1. TiTa2AlC2 (P63/mmc): PBEsol+DMFT Sommerfeld coefficient γ 3.540 mJ/(mol K²)
2. V (Im-3m), started as R-3m: PBEsol+DMFT Sommerfeld coefficient γ 5.603 mJ/(mol K²); vs experiment: Sommerfeld coefficient 9.26 mJ/(mol K²) (low-temperature calorimetry)
3. InRuMg2 (0001) (P63/mmc), film 4.2 angstroms in thickness: PBEsol+DMFT Sommerfeld coefficient γ 15.996 mJ/(mol K²)
4. Co2TiTa (P4/mmm), under uniaxial strain of -1.5% in the [001] direction: PBEsol+DMFT Sommerfeld coefficient γ 17.024 mJ/(mol K²)
5. CoRhCaP2 (I-4m2): PBEsol+DMFT Sommerfeld coefficient γ 11.570 mJ/(mol K²)
6. MgVSi (P4/nmm), at 4 GPa: PBEsol+DMFT Sommerfeld coefficient γ 4.083 mJ/(mol K²)
7. Ga2Mn (I4/mmm): PBEsol+DMFT Sommerfeld coefficient γ 30.42 mJ/(mol K²)
8. Ti2SiN (R-3m), lattice fixed to that of Ti2GeN: PBEsol+DMFT Sommerfeld coefficient γ 7.288 mJ/(mol K²)